Computed values

We ran PET-OMat-S (machine-learned potential) on copper aluminum boride (CuAl2B6) (#12) and found that its unit cell volume is 152.8 Å³, its number of atoms in the cell is 18 and its volume per atom is 8.490 Å³.
We ran revPBE on Ca3ZrSi2O9 (#14) and found that its cell volume V (Z = 4) is 825.0 Å³ and its volume per atom is 13.75 Å³.
When Fr2Nd2MgCdPo6 (P21/m) is calculated with r2SCAN+rVV10, the conventional cell volume (24 atoms) is 991.9 Å³.
We ran r2SCAN+SOC on SrMgZn2 (Amm2) and found that its volume of the conventional unit cell (8 atoms) is 199.5 Å³.
When gallium aluminum phosphide (Ga2AlP3) (#156) is calculated with GFN1-xTB (tight binding), the cell volume (Z = 1) is 132.6 Å³.
We ran PBEsol on ZnSiN2 (#156) and found that its unit cell volume (4 atoms) is 41.80 Å³.
We ran TPSS on antifluorite K2PtBr6 and found that its unit-cell volume (36 atoms) is 1197 Å³.
When cesium copper manganese fluoride (Cs2CuMnF6) (#139) is calculated with r2SCAN+rVV10, the unit cell volume (20 atoms) is 307.8 Å³ and the volume per atom is 15.39 Å³.